First-principles data

r2SCAN+rVV10 run on glassy Ta0.8Ge0.2O2.4 (remark: a learned potential made the glass) finished: minimum thermal conductivity at 300 K (Cahill-Pohl model) = 0.76 W/mK, Cahill-Pohl minimum thermal conductivity at high temperature = 0.82 W/mK, longitudinal acoustic velocity = 4.00 km s⁻¹, transverse acoustic velocity = 2.25 km s⁻¹
r2SCAN+rVV10 run on amorphous Zn68W20In12 oxide (remark: a learned potential made the glass) finished: minimum thermal conductivity at 300 K (Cahill-Pohl model) = 0.79 W/mK, Cahill-Pohl minimum thermal conductivity at high temperature = 0.86 W/mK, longitudinal acoustic velocity = 4.31 km s⁻¹, transverse acoustic velocity = 2.10 km s⁻¹
r2SCAN+rVV10 run on glassy Al0.56Si0.3La0.14O1.65 (remark: a learned potential made the glass) finished: minimum thermal conductivity at 300 K (Cahill-Pohl model) = 1.1 W/mK, Cahill-Pohl minimum thermal conductivity at high temperature = 1.3 W/mK, longitudinal acoustic velocity = 6.24 km s⁻¹, transverse acoustic velocity = 3.35 km s⁻¹
r2SCAN+rVV10 run on glassy In0.79Zn0.11Al0.1O1.45 (remark: a learned potential made the glass) finished: minimum thermal conductivity at 300 K (Cahill-Pohl model) = 0.91 W/mK, Cahill-Pohl minimum thermal conductivity at high temperature = 1.0 W/mK, longitudinal acoustic velocity = 5.00 km s⁻¹, transverse acoustic velocity = 2.48 km s⁻¹
r2SCAN+rVV10 run on amorphous Hf93Al7 oxynitride with 31% N (remark: a learned potential made the glass) finished: minimum thermal conductivity at 300 K (Cahill-Pohl model) = 0.94 W/mK, Cahill-Pohl minimum thermal conductivity at high temperature = 1.0 W/mK, longitudinal acoustic velocity = 4.91 km s⁻¹, transverse acoustic velocity = 2.58 km s⁻¹
r2SCAN+rVV10 run on glassy Ta0.52Ba0.19Ti0.17Zr0.12O2.07 (remark: a learned potential made the glass) finished: minimum thermal conductivity at 300 K (Cahill-Pohl model) = 0.77 W/mK, Cahill-Pohl minimum thermal conductivity at high temperature = 0.83 W/mK, longitudinal acoustic velocity = 4.29 km s⁻¹, transverse acoustic velocity = 2.24 km s⁻¹
r2SCAN+rVV10 run on glassy hafnium oxynitride (N/(N+O) = 0.43) (remark: a learned potential made the glass) finished: minimum thermal conductivity at 300 K (Cahill-Pohl model) = 0.89 W/mK, Cahill-Pohl minimum thermal conductivity at high temperature = 0.98 W/mK, longitudinal acoustic velocity = 4.70 km s⁻¹, transverse acoustic velocity = 2.47 km s⁻¹
r2SCAN+rVV10 run on glassy aluminum hafnium silicon oxynitride (Hf/(Al+Hf+Si) = 0.33, Si/(Al+Hf+Si) = 0.11, N/(N+O) = 0.5) (remark: a learned potential made the glass) finished: minimum thermal conductivity at 300 K (Cahill-Pohl model) = 1.1 W/mK, Cahill-Pohl minimum thermal conductivity at high temperature = 1.4 W/mK, longitudinal acoustic velocity = 6.05 km s⁻¹, transverse acoustic velocity = 3.33 km s⁻¹
r2SCAN+rVV10 run on amorphous Hf89Zr11 oxide (remark: a learned potential made the glass) finished: minimum thermal conductivity at 300 K (Cahill-Pohl model) = 0.92 W/mK, Cahill-Pohl minimum thermal conductivity at high temperature = 1.0 W/mK, longitudinal acoustic velocity = 4.87 km s⁻¹, transverse acoustic velocity = 2.50 km s⁻¹
r2SCAN+rVV10 run on glassy Ge0.5Pb0.36Al0.14O1.57 (remark: a learned potential made the glass) finished: minimum thermal conductivity at 300 K (Cahill-Pohl model) = 0.56 W/mK, Cahill-Pohl minimum thermal conductivity at high temperature = 0.59 W/mK, longitudinal acoustic velocity = 3.22 km s⁻¹, transverse acoustic velocity = 1.73 km s⁻¹
r2SCAN+rVV10 run on glassy TeO2–WO3–ZrO2 (70.1 mol% TeO2, 24.9 mol% WO3, 5 mol% ZrO2) (remark: a learned potential made the glass) finished: minimum thermal conductivity at 300 K (Cahill-Pohl model) = 0.59 W/mK, Cahill-Pohl minimum thermal conductivity at high temperature = 0.61 W/mK, longitudinal acoustic velocity = 3.17 km s⁻¹, transverse acoustic velocity = 1.77 km s⁻¹
r2SCAN+rVV10 run on glassy Hf0.94Ti0.06O2 (remark: a learned potential made the glass) finished: minimum thermal conductivity at 300 K (Cahill-Pohl model) = 0.89 W/mK, Cahill-Pohl minimum thermal conductivity at high temperature = 0.99 W/mK, longitudinal acoustic velocity = 4.72 km s⁻¹, transverse acoustic velocity = 2.38 km s⁻¹
r2SCAN+rVV10 run on glassy aluminum yttrium silicon oxynitride (Y/(Al+Y+Si) = 0.32, Si/(Al+Y+Si) = 0.3, N/(N+O) = 0.13) (remark: a learned potential made the glass) finished: minimum thermal conductivity at 300 K (Cahill-Pohl model) = 1.1 W/mK, Cahill-Pohl minimum thermal conductivity at high temperature = 1.4 W/mK, longitudinal acoustic velocity = 6.30 km s⁻¹, transverse acoustic velocity = 3.43 km s⁻¹
r2SCAN+rVV10 run on glassy Ge0.07Sb0.32Se0.61 (remark: a learned potential made the glass; its conductivities tend to be high) finished: minimum thermal conductivity at 300 K (Cahill-Pohl model) = 0.25 W/mK, Cahill-Pohl minimum thermal conductivity at high temperature = 0.26 W/mK, longitudinal acoustic velocity = 2.20 km s⁻¹, transverse acoustic velocity = 1.16 km s⁻¹
r2SCAN+rVV10 run on glassy Zr0.71Ti0.14Al0.09Hf0.06O1.955 (remark: a learned potential made the glass) finished: minimum thermal conductivity at 300 K (Cahill-Pohl model) = 1.1 W/mK, Cahill-Pohl minimum thermal conductivity at high temperature = 1.3 W/mK, longitudinal acoustic velocity = 6.02 km s⁻¹, transverse acoustic velocity = 3.15 km s⁻¹
r2SCAN+rVV10 run on amorphous As50Sb17Te33 (remark: a learned potential made the glass; its conductivities tend to be high) finished: minimum thermal conductivity at 300 K (Cahill-Pohl model) = 0.29 W/mK, Cahill-Pohl minimum thermal conductivity at high temperature = 0.29 W/mK, longitudinal acoustic velocity = 2.43 km s⁻¹, transverse acoustic velocity = 1.32 km s⁻¹
r2SCAN+rVV10 run on glassy Ga0.05Ge0.23Se0.72 (remark: a learned potential made the glass; its conductivities tend to be high) finished: minimum thermal conductivity at 300 K (Cahill-Pohl model) = 0.25 W/mK, Cahill-Pohl minimum thermal conductivity at high temperature = 0.25 W/mK, longitudinal acoustic velocity = 2.12 km s⁻¹, transverse acoustic velocity = 1.16 km s⁻¹
r2SCAN+rVV10 run on glassy Sb–Te–S (40 at.% Sb, 10 at.% Te and 50 at.% S) (remark: a learned potential made the glass; its conductivities tend to be high) finished: minimum thermal conductivity at 300 K (Cahill-Pohl model) = 0.30 W/mK, Cahill-Pohl minimum thermal conductivity at high temperature = 0.31 W/mK, longitudinal acoustic velocity = 2.50 km s⁻¹, transverse acoustic velocity = 1.36 km s⁻¹
r2SCAN+rVV10 run on amorphous As50Sn10Sb7Te33 (remark: a learned potential made the glass; its conductivities tend to be high) finished: minimum thermal conductivity at 300 K (Cahill-Pohl model) = 0.30 W/mK, Cahill-Pohl minimum thermal conductivity at high temperature = 0.30 W/mK, longitudinal acoustic velocity = 2.49 km s⁻¹, transverse acoustic velocity = 1.38 km s⁻¹
r2SCAN+rVV10 run on glassy Ag0.07Ge0.26Te0.22Se0.45 (remark: a learned potential made the glass; its conductivities tend to be high) finished: minimum thermal conductivity at 300 K (Cahill-Pohl model) = 0.29 W/mK, Cahill-Pohl minimum thermal conductivity at high temperature = 0.29 W/mK, longitudinal acoustic velocity = 2.43 km s⁻¹, transverse acoustic velocity = 1.31 km s⁻¹
r2SCAN+rVV10 run on glassy Zr0.47Ti0.31Hf0.11Mg0.11O1.89 (remark: a learned potential made the glass) finished: minimum thermal conductivity at 300 K (Cahill-Pohl model) = 1.1 W/mK, Cahill-Pohl minimum thermal conductivity at high temperature = 1.3 W/mK, longitudinal acoustic velocity = 6.10 km s⁻¹, transverse acoustic velocity = 3.12 km s⁻¹
r2SCAN+rVV10 run on glassy Si-H (9 at.% H, balance Si, 2.272 g/cc) (remark: a learned potential made the glass) finished: minimum thermal conductivity at 300 K (Cahill-Pohl model) = 1.1 W/mK, Cahill-Pohl minimum thermal conductivity at high temperature = 1.3 W/mK, longitudinal acoustic velocity = 7.63 km s⁻¹, transverse acoustic velocity = 4.43 km s⁻¹
r2SCAN+rVV10 run on glassy Si0.46Al0.31Mg0.23O1.615 (remark: a learned potential made the glass) finished: minimum thermal conductivity at 300 K (Cahill-Pohl model) = 1.2 W/mK, Cahill-Pohl minimum thermal conductivity at high temperature = 1.5 W/mK, longitudinal acoustic velocity = 6.65 km s⁻¹, transverse acoustic velocity = 3.73 km s⁻¹
r2SCAN+rVV10 run on glassy Hf0.62Al0.27Zr0.11O1.865 (remark: a learned potential made the glass) finished: minimum thermal conductivity at 300 K (Cahill-Pohl model) = 1.0 W/mK, Cahill-Pohl minimum thermal conductivity at high temperature = 1.1 W/mK, longitudinal acoustic velocity = 5.16 km s⁻¹, transverse acoustic velocity = 2.72 km s⁻¹
r2SCAN+rVV10 run on glassy Ge0.2Sb0.29Te0.44Se0.07 (remark: a learned potential made the glass; its conductivities tend to be high) finished: minimum thermal conductivity at 300 K (Cahill-Pohl model) = 0.27 W/mK, Cahill-Pohl minimum thermal conductivity at high temperature = 0.27 W/mK, longitudinal acoustic velocity = 2.41 km s⁻¹, transverse acoustic velocity = 1.29 km s⁻¹
r2SCAN+rVV10 run on glassy Ge–As–Se (20 at.% Ge, 50 at.% As and 30 at.% Se) (remark: a learned potential made the glass; its conductivities tend to be high) finished: minimum thermal conductivity at 300 K (Cahill-Pohl model) = 0.35 W/mK, Cahill-Pohl minimum thermal conductivity at high temperature = 0.36 W/mK, longitudinal acoustic velocity = 2.72 km s⁻¹, transverse acoustic velocity = 1.53 km s⁻¹
r2SCAN+rVV10 run on glassy Si-H-N (20 at.% H and 11 at.% N, balance Si, 2.355 g/cc) (remark: a learned potential made the glass) finished: minimum thermal conductivity at 300 K (Cahill-Pohl model) = 1.2 W/mK, Cahill-Pohl minimum thermal conductivity at high temperature = 1.5 W/mK, longitudinal acoustic velocity = 7.72 km s⁻¹, transverse acoustic velocity = 4.37 km s⁻¹
r2SCAN+rVV10 run on glassy B0.25C0.65N0.1 (2.802 g/cc) (remark: a learned potential made the glass) finished: minimum thermal conductivity at 300 K (Cahill-Pohl model) = 1.9 W/mK, Cahill-Pohl minimum thermal conductivity at high temperature = 4.5 W/mK, longitudinal acoustic velocity = 13.5 km s⁻¹, transverse acoustic velocity = 8.05 km s⁻¹
r2SCAN+rVV10 run on glassy Zr0.58Ta0.3Si0.12O2.15 (remark: a learned potential made the glass) finished: minimum thermal conductivity at 300 K (Cahill-Pohl model) = 0.97 W/mK, Cahill-Pohl minimum thermal conductivity at high temperature = 1.1 W/mK, longitudinal acoustic velocity = 5.07 km s⁻¹, transverse acoustic velocity = 2.79 km s⁻¹
r2SCAN+rVV10 run on glassy Zr0.67Si0.33O2 (remark: a learned potential made the glass) finished: minimum thermal conductivity at 300 K (Cahill-Pohl model) = 1.0 W/mK, Cahill-Pohl minimum thermal conductivity at high temperature = 1.2 W/mK, longitudinal acoustic velocity = 5.54 km s⁻¹, transverse acoustic velocity = 3.05 km s⁻¹
r2SCAN+rVV10 run on amorphous Si29Te39S32 (remark: a learned potential made the glass; its conductivities tend to be high) finished: minimum thermal conductivity at 300 K (Cahill-Pohl model) = 0.26 W/mK, Cahill-Pohl minimum thermal conductivity at high temperature = 0.26 W/mK, longitudinal acoustic velocity = 2.28 km s⁻¹, transverse acoustic velocity = 1.26 km s⁻¹
r2SCAN+rVV10 run on glassy Ti0.5Al0.3Hf0.2O1.85 (remark: a learned potential made the glass) finished: minimum thermal conductivity at 300 K (Cahill-Pohl model) = 1.2 W/mK, Cahill-Pohl minimum thermal conductivity at high temperature = 1.4 W/mK, longitudinal acoustic velocity = 6.18 km s⁻¹, transverse acoustic velocity = 3.31 km s⁻¹